cubic In4As3N (space group P-43m, cubic) by SevenNet-l3i5 (machine-learned potential) -> unit cell volume (Z = 1) 200.5 Å³
rhombohedral In2Al3P5 (space group R-3m, rhombohedral) by PBEsol -> conventional cell volume (hexagonal axes) 530.7 Å³, number of formula units Z 3, volume per atom 17.69 Å³
WHfTaC3 (space group Imm2) by r²SCAN -> unit cell volume 134.5 Å³, number of atoms in the cell 12
rhombohedral Ga7P2As3Sb2 (space group R3m, rhombohedral) by PET-OMAD-S+D3(BJ) (machine-learned potential) -> volume of the conventional unit cell (hexagonal axes) 954.5 Å³, number of formula units Z 3, volume per atom 22.73 Å³
orthorhombic Ca3CdO4 (space group Cmmm, orthorhombic) by r2SCAN0 -> conventional cell volume (Z = 2) 213.8 Å³
monoclinic BaLaSb2Se6 (space group P2_1/c, monoclinic) by r2SCAN+rVV10 -> unit cell volume (40 atoms) 1134 Å³
Sr3ZnTc2O9 (space group P-3m1) by r²SCAN -> unit cell volume (Z = 1) 185.1 Å³
orthorhombic CoCu (space group Imma, orthorhombic) by PET-OMat-S (machine-learned potential) -> cell volume V 181.4 Å³, number of formula units Z 8
cubic Ca2NdIn (space group Fm-3m, cubic) by PBE -> unit-cell volume (16 atoms) 522.0 Å³
cubic BaPbTi2O6 (space group Fm-3m, cubic) by PBEsol -> unit cell volume (40 atoms) 494.3 Å³, volume per atom 12.36 Å³
SrBeAsH (space group P3m1) by HSE06 -> cell volume (4 atoms) 64.92 Å³
elpasolite Rb2NaFeF6 by PBE -> volume of the conventional unit cell 642.0 Å³, number of atoms in the cell 40